Simulation summary

compound	space group	system	theory	result
Zr7Ru3	P63mc	-	r²SCAN	dNN(Zr–Ru) 2.62 Å
Ca2TiSnPN3	No. 6	under biaxial strain of +2.4% in the (001) plane	HSE	computed Eg^dir 1.008 eV; energy difference ΔE with respect to the unstrained lattice 4.611 meV per atom; mean in-plane stress σ∥ (positive = tensile) 1.478 GPa
CaLaON	No. 123	-	HSE06 + SOC	undoped Seebeck coefficient at 600 K -223 μV K⁻¹; undoped Seebeck coefficient at 900 K -168 μV K⁻¹
CsMn4O8	Cm	-	HSE	computed energy band gap 2.08 eV
I-4 ZnAl2Te4(100) on I4/mmm Ba2ZnN2(001)	-	-	r2SCAN+rVV10 with HSE06 band edges	valence band offset Ev(ZnAl2Te4) − Ev(Ba2ZnN2) -1.19 eV; conduction band offset Ec(ZnAl2Te4) − Ec(Ba2ZnN2) -0.18 eV
HTeO3	No. 33	-	r2SCAN+rVV10	elastic constant C11 76.6 GPa; elastic constant C12 32.4 GPa; elastic constant C13 20.7 GPa; elastic constant C22 127 GPa; elastic constant C23 18.7 GPa; elastic constant C33 106 GPa
C8H10CuN4O6	No. 2	-	r2SCAN+rVV10	hole effective mass at 27° from the a* axis 6.4 m0; effective mass of holes at 17° to the b-axis 15 m0
Sn4AsSe3	I4/mmm	-	r2SCAN+rVV10	dNN(Sn–As) 2.88 Å; dNN(Sn–Se) 2.94 Å
PdGaAl	No. 216	-	GGA-PBEsol	Debye temperature from elastic constants 262.8 K
tetragonal MgSiAs2(101)/cubic TiCoSb(110) heterostructure	-	-	r2SCAN+rVV10 with HSE06 band edges	valence band offset Ev(MgSiAs2) − Ev(TiCoSb) -0.36 eV; conduction band offset Ec(MgSiAs2) − Ec(TiCoSb) 0.00 eV
NiF3	No. 148	temp. 300 K	r2SCAN+U	cubic anharmonic force as a percentage of the harmonic force at classical thermal displacements 17; percentage share of four-phonon interactions in the scattering of heat-conducting phonons 6; percentage of lattice thermal conductivity from wave-like tunnelling 2
WPdPt6	No. 123	-	r²SCAN	plasma frequency ωp 4.41 eV; r.m.s. Fermi speed 3.93 ×10⁵ m/s; ρ·λ 11.5 ×10⁻¹⁶ Ω m²; plasma frequency along the direction where it is lowest 2.75 eV; maximum plasma frequency 5.03 eV; ρλ product along the best axis 9.26 ×10⁻¹⁶ Ω m²